Computed values

Task: estimate the PET-OMat-S (machine-learned potential) result for La2CuAl (space group Pmm2).
Answer: lowest optical phonon at the zone centre (negative if imaginary) 58.20 cm⁻¹

As measured, unstrained Y2Si2O7 (phase not stated) has a refractive index of 1.738 (at 589 nm, middle principal value).
Q: What does r²SCAN give for beta-Y2Si2O7 (space group C2/m) (+1% biaxial strain in the (001) plane)?
A: The lowest optical phonon at the zone centre (negative if imaginary) is 108.2 cm⁻¹, the mean electronic relative permittivity is 3.059 and the long-wavelength refractive index (mean over directions) is 1.749.

Task: estimate the GGA-PBEsol result for ordered HgS0.6Se0.2Te0.2 (space group Imm2) (remark: metallic, and in good metals electrons carry most of the heat; the lattice part leaves out scattering by electrons, so may be too high).
Answer: lowest optical phonon at the zone centre (negative if imaginary) 13.36 cm⁻¹, mean lattice thermal conductivity at 300 K 0.525 W/(m K) and mean lattice thermal conductivity at 300 K with a single isotope of each element 0.527 W/(m K)

Task: estimate the DFT-LDA result for HfS (hafnium monosulfide) (space group I41md).
Answer: lowest optical phonon at the zone centre (negative if imaginary) 129.7 cm⁻¹

Task: estimate the GGA-PBEsol result for Ag2MgGeSe2Te2 (space group C2).
Answer: lowest optical phonon at the zone centre (negative if imaginary) 29.77 cm⁻¹

Task: estimate the r²SCAN result for Al5P2AsSb2 (space group R3m) (-3% biaxial strain in the (0001) plane, other dimensions held).
Answer: lowest optical phonon at the zone centre (negative if imaginary) 40.74 cm⁻¹

Q: What does r²SCAN give for Ag3CuAl4 (space group P4/mmm)?
A: The lowest optical phonon at the zone centre (negative if imaginary) is 30.14 cm⁻¹.

Q: What does PET-OMAD-S (machine-learned potential) give for MgCd2S2Se (space group P1)?
A: The lowest optical phonon at the zone centre (negative if imaginary) is 49.91 cm⁻¹.

Task: estimate the PET-OMat-S (machine-learned potential) result for Hf3Zr3PdSb2 (space group P-62m).
Answer: lowest optical phonon at the zone centre (negative if imaginary) 83.59 cm⁻¹

Q: What does r²SCAN give for Sr2Ag2AsPO8 (space group Amm2) (under uniaxial strain of +2% in the [010] direction, other dimensions fixed)?
A: The lowest optical phonon at the zone centre (negative if imaginary) is 35.39 cm⁻¹, the mean electronic relative permittivity is 3.269 and the long-wavelength refractive index (mean over directions) is 1.808.

Q: What does GGA-PBEsol give for Ta2Pd (space group Fmmm)?
A: The lowest optical phonon at the zone centre (negative if imaginary) is 86.42 cm⁻¹, the electron-phonon coupling constant λ is 0.514 and the electrons' mean free path at 300 K is 5.592 nm.

Task: estimate the HSE result for BaPbNb2O6 (space group Fm-3m) (7.5 GPa).
Answer: lowest optical phonon at the zone centre (negative if imaginary) 39.28 cm⁻¹